DFT results

[r2SCAN+rVV10] Te₂W (R3m): isochoric specific heat capacity (298 K) = 0.163 J g⁻¹ K⁻¹
[r2SCAN meta-GGA] FeNi5Sb (P4/mmm), 121Sb Mössbauer spectrum: Sb IS vs. InSb = 1.55 mm/s, Mössbauer quadrupole coupling of antimony = 4.21 mm/s, electric field gradient Vzz at Sb = -9.61 ×10²¹ V/m², asymmetry parameter of the electric field gradient at Sb = 0.00
[r2SCAN+SOC] Br₆Cs₂NaSb (Fm-3m): valence-band spin splitting Δv = 0.00 meV, valence-band spin-splitting coefficient α = 0.00 eV Å, magnitude of the conduction-band spin splitting = 0.00 meV, CB spin-splitting coefficient α = 0.00 eV Å
[r2SCAN meta-GGA] Na2Cu2TiSe4 (C2/m): electric field gradient Vzz at Na = -0.33 ×10²¹ V/m², asymmetry parameter of the electric field gradient at Na = 0.67, magnitude of CQ(Na) = 0.820 MHz, frequency of the uppermost Na NQR line = 0.440 MHz, electric field gradient Vzz at Cu = 0.85 ×10²¹ V/m², asymmetry parameter of the electric field gradient at Cu = 0.19
[vdW-DF3-opt2] Pt₂SrZr₂ (I4/mmm), neutral Ptᵢ, supercell size: 25 atoms: density of states within about 0.4 eV of the Fermi energy = 0.587 states/eV per atom
[r2SCAN meta-GGA] HfO₁₂S₃Zn (R3c): electron mass m* in the basal (ab) plane = 4.0 m₀, electron effective mass me* along the c direction = 3.6 m₀
[r2SCAN meta-GGA] CdZn6Se7 (R3m), neutral Se vacancy (site 4 of 7), 42-atom cell, from the pure elements: ΔEf = 3.8 eV
[r2SCAN meta-GGA] CrIr₄V₃ (Cmmm): 450 nm reflectance = 62 %, 550 nm reflectance = 61 %, 633 nm reflectance = 60 %, 650 nm reflectance = 59 %
[r2SCAN meta-GGA] C15 HfZn₂ (Fd-3m): average on-site force constant of Hf = 125 N/m, average on-site force constant of Zn = 103 N/m
[r2SCAN meta-GGA] Fe₄NbSn₂Ti (P4/mmm), (101) surface: γ_surf = 2.0 J/m²
[r2SCAN+rVV10] AgCl₆Rb₂Yb (Fm-3m): calculated direct band gap = 0.15 eV, calculated electronic band gap Eg with SOC included = 0.14 eV
[r2SCAN with HSE06 band edges] BaSr4Au2O8 (I4/mmm), O vacancy, in the growth that favours it most (remark: further charges may be stable): defect formation energy ΔHD,q (q = +2, EF = EV) = 0.01 eV, defect formation energy ΔHD,q (q = +1, EF = EV) = 0.36 eV, defect formation energy ΔHD,q (q = 0, EF = EV) = 1.73 eV
[r2SCAN meta-GGA] ZrNiGa2 (I4mm), (110) surface, ending in half a plane of Ni2Ga4 over Zr: Δz of surface Ni (positive away from the slab center) = -0.42 angstrom
[r2SCAN shifted to the HSE06 gap] IrLaO₆Sc (P-31c): calculated excess of the optical onset over the energy gap = 0.19 eV, E_onset (direct absorption, α = 10/μm) = 2.30 eV, direct optical absorption coefficient α at λ = 589 nm = 0.047 per μm, limiting efficiency of a 0.5-micrometre-thick solar cell based on the direct absorption spectrum = 17.1 %
[WC] Cu2ZnPbS4 (Pmn21): E_form = -0.4 eV per atom
[PET-OMat-S (machine-learned potential)] Cu2CoPbSe4 (I-42m): E_form = -0.2 eV per atom
[r2SCAN meta-GGA] B₂GaRh₅Sc₂ (P4/mbm): absorption cross section per unit volume of a small sphere in water from 400 to 700 nm = 13 μm²/μm³, absorption cross section per unit volume of a small sphere in water from 700 to 1350 nm = 5.1 μm²/μm³
[r2SCAN meta-GGA] CHfSnTi (P-3m1): 11 component of the elastic stiffness tensor in Voigt notation = 249 GPa, 12 component of the elastic stiffness tensor in Voigt notation = 52.6 GPa, 13 component of the elastic stiffness tensor in Voigt notation = 108 GPa, 33 component of the elastic stiffness tensor in Voigt notation = 248 GPa, 44 component of the elastic stiffness tensor in Voigt notation = 100 GPa, 14 component of the elastic stiffness tensor in Voigt notation = -5.9 GPa
[r2SCAN meta-GGA] Ba₃P₄Pd₄ (Pmmm): bare intraband plasma frequency ħω_p = 3.11 eV, lowest principal unscreened plasma frequency = 2.68 eV, lowest plasmon energy = 12.29 eV, total solar absorptance of an opaque surface = 58 %, T_lum (film thickness 10 nm) = 47 %, width of the energy range where the principal components of Re ε differ in sign = 0.00 eV
[r2SCAN meta-GGA] IrScTiZn (F-43m): bulk elastic modulus = 148 GPa
[r2SCAN+U] Ca2CoWO6 (P21/c), (001) surface, ending in half a plane of Ca2O2 over 2 O: Δz of surface O (positive away from the slab center) = 0.03 angstrom, Δz of surface Ca (positive away from the slab center) = -0.33 angstrom
[HSE06 hybrid DFT] brownmillerite-type Al₂Ca₂O₅: cell volume per atom = 11 Å³/atom
[r2SCAN meta-GGA] Tb3MnB7 (Cmcm), (100) surface, ending in Tb3MnB7 over Tb3MnB7: work function φ = 3.6 eV
[r2SCAN+rVV10] rutile O₂V, uniaxial [110] strain of +1.5%: net spin moment = 0.3 μ_B/atom
[r2SCAN+rVV10] C10H8BrNO3 (P21): E_hull = 392 meV atom⁻¹, cohesive energy per atom = 4.94 eV per atom, ρ_calc = 1.90 g cm⁻³
[HSE06 hybrid DFT] AlAu₃CuGa₃Te₈ (P-4): calculated VBM–CBM gap = 0.8 eV
[r2SCAN meta-GGA] GaIrMg₂ (P6₃/mmc): DOS at EF with SOC = 0.44 per eV per atom
[HSE06+SOC] 2H-MoSe₂ (P6₃/mmc), p-type carriers: S (600 K, doping 1e+18 cm⁻³) = 581 μV/K, S (600 K, doping 1e+19 cm⁻³) = 385 μV/K, S (600 K, doping 1e+20 cm⁻³) = 204 μV/K, S (600 K, doping 1e+21 cm⁻³) = 84 μV/K
[r2SCAN meta-GGA] CaZnGe2O6 (C2/c), at 300 K: 3rd-order/2nd-order force ratio in percent for thermal displacements with classical statistics = 16, percent of heat-carrying phonon scattering due to four-phonon processes = 8, percent of lattice heat conduction due to interband phonon tunneling = 8
[HSE06 hybrid DFT] RhSe₄Y₅ (I4/mmm): calculated VBM–CBM gap = 0.0 eV
[r2SCAN+rVV10 shifted to the HSE06 gap] HgC₃NH₄Cl₂ (P-1): long-wavelength limit of the optical refractive index n∞ = 1.83, high-frequency dielectric constant = 3.36, n at 589 nm = 1.87, birefringence in the long-wavelength limit = 0.154, birefringence Δn at 589 nm = 0.172, constringence = 28
[r2SCAN+U] Ba₂CeO₅Y (Cmc2₁): E_hull = 96 meV atom⁻¹, ρ_calc = 6.05 g cm⁻³